amorphous SiO2, As on O's site, mean over sites by HSE06 (remark: this method missed its lab check; a learned potential made the glass; HSE06 spreads holes too much in silica) → vertical transition level (-1 → 0) relative to the valence band maximum 4.07 eV, vertical CTL (-1 → 0) depth from the CBM 3.42 eV